First-principles data

MgWRu2 (Fm-3m), (111) surface, ending in half a plane of Mg over Ru
functional: r2SCAN meta-GGA
surface formation energy: 2.97 J m-2

Mg4Ag5Zn, (110) film, about 9 Å thick, with In for the outermost Mg
functional: HSE12s
calculated band gap Eg: 0.00 eV

orthorhombic Cs₂CoO₃(001) surface (Cmce, no. 64), a half-occupied layer of O termination above Co, from the bulk band edges
functional: HSE06 hybrid DFT
surface electron affinity: 2.25 eV

cubic antiperovskite Mn₃AgN(111) surface, a half-occupied layer of N termination above Mn₃Ag
functional: r2SCAN meta-GGA
surface formation energy: 1.78 J m-2

Sr₃Ti₂O₇(001) covered by Tm(101̄0)
functional: r²SCAN+rVV10
remark: this method failed a lab check: work of separation
W_sep: 1.40 J m-2

monoclinic La₃PSe₂ (C2/c, no. 15)
functional: r²SCAN+rVV10
maximum ρλ over the transport axes: 22.8 ×10⁻¹⁶ Ω m²

Ta4Mo3 (P6/mmm)
functional: RPA@r²SCAN
formation energy from the elements: 0.01 eV per atom

Mg0.244Zn0.756Se (F-43m), random alloy
functional: r²SCAN+rVV10
energy of mixing: 10.4 meV per atom
alloy interaction parameter: 0.113 eV per shared site
crystallographic density Dx: 4.79 g/cm3
excess volume relative to Vegard's law: 0.0 %

Al2O3 (Pnnm)
functional: r²SCAN shifted to the HSE06 gap
E_onset (direct absorption, α = 1/μm): 5.39 eV
calculated absorption onset relative to the band gap: 0.18 eV
E_onset (direct absorption, α = 10/μm): 7.75 eV
direct-transition absorption coefficient α(589 nm): 0.00 per μm
theoretical maximum power conversion efficiency of a 0.5 μm thick solar cell from direct absorption: 0.0 %

Sr5ZnGa2 (I4/mcm)
functional: r2SCAN meta-GGA
shear modulus G: 12.0 GPa
E-modulus: 30.7 GPa
Poisson's ratio: 0.28
crystallographic density Dx: 3.72 g/cm3
K: 23.7 GPa
A^U: 1.3

orthorhombic BaLaGaO₄ (P2₁2₁2₁, no. 19)
functional: HSE06 hybrid DFT
high-frequency dielectric constant ε∞: 3.83
n: 1.96
birefringence Δn: 0.023
below-gap reflectance: 0.105
electronic polarizability αe: 12.5 Å³ per formula unit

orthorhombic CaAg₁₀Zn₂ (Fmmm, no. 69)
functional: r2SCAN meta-GGA
PDOS(EF) of calcium 3d orbitals per eV per atom of Ca: 0.41
PDOS(EF) of silver 4d orbitals per eV per atom of Ag: 0.036
PDOS(EF) of zinc 3d orbitals per eV per atom of Zn: 0.007

largely disordered Tl₃Zr in contact with Al₂O₃
functional: r2SCAN meta-GGA
remark: a learned potential made the glass; this method failed its lab check
gate electrode EWF: 3.925 eV

Y4Ti3O12 (P-1)
functional: HSE06 hybrid DFT
high-frequency dielectric constant ε∞: 4.16
n: 2.04
birefringence Δn: 0.091
below-gap reflectance: 0.117
electronic polarizability αe: 29.4 Å³ per formula unit

AlSiTe3 (P-31m), holes
functional: HSE06 + SOC
S at carrier concentration 1e+18 cm⁻³ and T = 300 K: 419 uV/K
S at carrier concentration 1e+19 cm⁻³ and T = 300 K: 233 uV/K
S at carrier concentration 1e+20 cm⁻³ and T = 300 K: 119 uV/K
S at carrier concentration 1e+21 cm⁻³ and T = 300 K: 76 uV/K

orthorhombic IrCu₃Zn₄ (Pmma, no. 51)
functional: r2SCAN meta-GGA
energy width ΔE of the hyperbolic window: 0.00 eV
average interband contribution to Im(ε) in the 800–2500 nm range: 43